vacancy-ordered double perovskite Cs2TeCl6
functional: PET-MAD-S 1.6 (machine-learned potential)
unit cell volume (Z = 4): 1173 Å³
volume per atom: 32.59 Å³

PtScAs in F-43m
functional: r2SCAN+rVV10
volume of the conventional unit cell: 228.2 Å³
number of atoms in the cell: 12
volume per atom: 19.02 Å³

wurtzite AlP in P63mc
functional: MACE-MPA-0 (machine-learned potential)
unit cell volume (Z = 2): 83.18 Å³

VCoBa2O6 in P-3m1
functional: PBE+U
unit-cell volume (Z = 1): 138.2 Å³

SiC in R3m
functional: HSE06+D3
volume of the conventional unit cell (hexagonal axes, 60 atoms): 603.6 Å³

WIn2O6 in P4_2/mnm
functional: r2SCAN
cell volume V (18 atoms): 221.9 Å³

TiBi2ZnO6 in R3
functional: PBEsol
volume of the conventional unit cell (hexagonal axes): 377.0 Å³
number of formula units Z: 3

Au2KRbC4 in P-4m2
functional: r2SCAN
unit cell volume: 205.3 Å³
number of atoms in the cell: 8
volume per atom: 25.66 Å³